DFT results

SrAl3B4O12 (R32, rhombohedral) by r2SCAN -> net magnetization 0.062 T
Ag3RhP2O8 (C2/m, monoclinic) by r2SCAN -> energy above the convex hull 2 meV/atom, cohesive energy Ec 4.55 eV atom⁻¹, density ρ 6.15 g/cm^3
NiRu2W (I4/mmm, tetragonal) by OFR2 -> atomic volume 13.3 Å^3/atom
HgCu2GeSe3S (Cm, monoclinic) by r²SCAN + spin-orbit coupling (remark: The undoped crystal's own electrons and holes change the coefficient by 10 μV/K or more up to 10¹⁹ per cm³ at 300 K, up to 10²⁰ at 600 K and up to 10²⁰ at 900 K, and the second set's often at heavier doping and lower temperature too. Those values, of which some even have their sign reversed, hang on the gap, and on giving electrons and holes the same relaxation time. r2SCAN usually makes a gap too narrow. HSE06 gives these bands a gap of 0.58 eV) -> Seebeck coefficient along the maximum-conductivity direction at zero doping and T = 300 K -51 uV/K, Seebeck coefficient along the maximum-conductivity direction at zero doping and T = 600 K -40 uV/K, Seebeck coefficient along the maximum-conductivity direction at zero doping and T = 900 K -48 uV/K, Seebeck coefficient α without doping (second most conductive axis, T = 300 K) -93 uV/K, Seebeck coefficient α without doping (second most conductive axis, T = 600 K) -73 uV/K, Seebeck coefficient α without doping (second most conductive axis, T = 900 K) -85 uV/K
Ag2ZnC2O6 (R-3, rhombohedral) by r2SCAN -> principal component of the electric field gradient at the silver site 0.84 ×10²¹ V/m², silver electric field gradient (EFG) asymmetry parameter 0.00, principal component of the electric field gradient at the zinc site 0.47 ×10²¹ V/m², zinc electric field gradient (EFG) asymmetry parameter 0.00, magnitude of e²qQ/h at the Zn site 1.38 MHz, highest zero-field quadrupole resonance frequency of the Zn nuclei 0.413 MHz
Bi3AgCa3 (C2/m, monoclinic) by r²SCAN+rVV10 -> plasma frequency 2.01 eV, root-mean-square Fermi velocity 7.27 ×10⁵ m/s, product of electrical resistivity ρ and carrier mean free path λ 93.5 ×10⁻¹⁶ Ω m², lowest free-carrier plasma energy 0.94 eV, largest principal plasma frequency 2.86 eV, ρλ product along the best axis 47.9 ×10⁻¹⁶ Ω m²
UK3Sb2Se6 (C2/m, monoclinic) by r²SCAN+rVV10 -> conduction-band density-of-states effective mass 1.2 m_e, Nc at 300 K 3.5e+19 cm⁻³, energy separation to the next conduction band of the same spin 0.33 eV, hole effective mass mh* 48 m_e, valence band DOS mass 14 m_e, hole effective density of states (Nv) at 300 K 1.3e+21 cm⁻³
non-crystalline (TiO2)0.479(Ta2O5)0.227(ZrO2)0.294 by r²SCAN+rVV10 (remark: a learned potential made the glass) -> Cahill–Pohl κ_min at 300 K 0.93 W m-1 K-1, Cahill–Pohl κ_min in the high-temperature limit 1.0 W m-1 K-1, vL 4.91 km/s, shear wave velocity 2.61 km/s
V5Rh4Ir (P4/mmm) by r2SCAN -> N(EF) 0.96 per eV per atom
PtVGe (P21/m, monoclinic) by HSE06 -> elastic-constant Debye temperature TD 358.3 K
ZnCd3Te3S (Pmm2, orthorhombic) by PBEsol -> atomic volume 29.8 Å^3/atom
HfTiIrPd (F-43m) by r2SCAN -> mean atoms-in-molecules (AIM) charge on Hf 1.72 e, mean atoms-in-molecules (AIM) charge on Ti 1.47 e, mean atoms-in-molecules (AIM) charge on Ir -2.09 e, mean atoms-in-molecules (AIM) charge on Pd -1.10 e
LaCoRuO6 (P312) by r²SCAN+U -> principal component of the electric field gradient at the oxygen site -4.44 ×10²¹ V/m², oxygen electric field gradient (EFG) asymmetry parameter 0.53, magnitude of e²qQ/h at the O site 2.75 MHz, highest zero-field quadrupole resonance frequency of the O nuclei 0.786 MHz
YNaGe2O6 (C2/c, monoclinic) by r2SCAN -> O 2p electron count per atom (filled states) 5.0, mean energy of the filled oxygen 2p states measured from the valence band edge -1.77 eV
IrCa (P63/mmc, hexagonal), face: (1 0 0) by r2SCAN -> γ_(100) for the most stable termination 0.55 J m⁻², (100) work function for the energetically most favorable termination 3.01 eV
RuOF (P42/m) by r2SCAN -> elastic stiffness C11 326 GPa, elastic stiffness C12 32.0 GPa, elastic stiffness C13 147 GPa, elastic stiffness C33 329 GPa, elastic stiffness C44 53.3 GPa, elastic stiffness C66 14.3 GPa
RuPbO3 (Pnma, orthorhombic), at 2 GPa by HSE06 -> mean density of states in a window of roughly ±0.4 eV centred on EF 0.163 states/eV per atom, spin polarization P close to the Fermi level -98.32 %, maximum spin magnetic moment on a single atom 1.229 μ_B
Sr3BAsO3 (P63/mmc, hexagonal) by PET-OMAD-S+D3(BJ) (machine-learned potential) -> bulk modulus 61 GPa
MnUO4 (manganese monouranate) (Imma, orthorhombic) by r²SCAN+U -> magnetization M 0.83 Bohr magnetons per atom
Ni4P5 (C2/m, monoclinic), no spin by r²SCAN+rVV10 -> density ρ 5.67 g/cm^3, cohesive energy Ec 4.58 eV atom⁻¹, DOS at the Fermi level 0.328 per eV per atom
VTaTiO6 (I41md, tetragonal), temperature: 300 by Boltzmann equation in r²SCAN+U -> mean phonon Γ/ω (r2SCAN+U, 300 K) 4.0 %
Pd2DySi (Pnma, orthorhombic) by r2SCAN -> imaginary part of the interband dielectric function at 0.5 eV 49, imaginary part of the interband dielectric function at 0.75 eV 35, imaginary part of the interband dielectric function at 1 eV 28, imaginary part of the interband dielectric function at 1.25 eV 27, imaginary part of the interband dielectric function at 1.5 eV 27, imaginary part of the interband dielectric function at 2 eV 23
ZnSiAs2(110) (I-42d)/Ga2AsP(100) (P-4m2) [zincblende (110)] interface by r²SCAN+rVV10 -> work per unit area to separate the interface into two free surfaces 1.90 J m⁻², shortest interfacial contact distance 2.29 Å, dipole-induced potential shift at the interface 0.0295 eV
delta′-strontium metasilicate (P21/c, monoclinic), electron self-trapping by r2SCAN -> trapping energy 0.17 eV, level position below the CBM 2.83 eV, lattice distortion energy 2.66 eV
delta-ammonium bromide by r²SCAN+rVV10 shifted to the HSE06 gap -> energy at which direct absorption first reaches 10 per micrometre 6.32 eV, direct absorption coefficient at 589 nm 0.00 per μm, ideal PCE at 0.5 μm absorber thickness (direct transitions only) 0.0 %
PuLi2Cs2S4 (C2/m, monoclinic) by HSE06 -> theoretical energy gap 1.77 eV
Pt4ScCa3 (P4/mmm, tetragonal) by SevenNet-0 (machine-learned potential) -> atomic volume 20.6 Å^3/atom
Au4CuSc5 (P4/mmm, tetragonal) by r2SCAN -> Sc–Cu nearest-neighbor distance 2.84 Å, Sc–Au nearest-neighbor distance 2.91 Å
junction between Mg0.25Cd0.75Se and Mg0.4375Zn0.5625Se (substrate: InP(110)) by HSE06 + spin-orbit coupling -> conduction band step from Mg0.25Cd0.75Se to Mg0.4375Zn0.5625Se 0.515 eV, valence band step from Mg0.4375Zn0.5625Se to Mg0.25Cd0.75Se 0.246 eV, theoretical energy gap of Mg0.25Cd0.75Se 1.802 eV, theoretical energy gap of Mg0.4375Zn0.5625Se 2.563 eV
hexagonal lanthanum sesquioxide (P-3m1, trigonal), magnesium at the lanthanum position (Mg_La), in the growth that favours it most by r²SCAN with HSE06 band edges (remark: further charges may be stable) -> defect formation energy with EF halfway between the VBM and CBM 0.64 eV
K2NiF4-type Sr2TiO4(001) covered by TiN(001) by r²SCAN+rVV10 -> interfacial distance 2.19 Å
Sc2(CN2)3 (scandium carbodiimide) (R-3c, rhombohedral) by the study of doping limits (r²SCAN, against HSE06's band edges) -> n-type doping limit below the conduction band minimum 0.677 eV, p-type Fermi level limit above Ev 1.84 eV